DFT (r2SCAN) gives ScZrTaN4 (P4_122, #91) (no spin) a ρ of 6.83 g cm⁻³ and an atomization energy per atom of 6.90 eV atom⁻¹.
DFT (r2SCAN) predicts that Co67W14Zr6B13 metallic glass (at.%) (remark: a learned potential made the glass) has a mass density of 10.460 g cm⁻³ and a formation energy per atom (E_form) of 0.070 eV atom⁻¹.
r2SCAN+rVV10 predicts that a-(Y2O3)0.397(TiO2)0.413(Al2O3)0.19 (remark: a learned potential made the glass) has a mass density of 4.505 g cm⁻³, an elastic modulus (E) of 119.928 GPa, an average cation coordination of 5.860, an average distance between bonded atoms of 2.120 Å and a formation energy per atom (E_form) of -3.600 eV atom⁻¹.
DFT (r2SCAN) gives Ba3SnO5 (Pnma, #62) (no spin) a ρ of 6.04 g cm⁻³ and an atomization energy per atom of 5.17 eV atom⁻¹.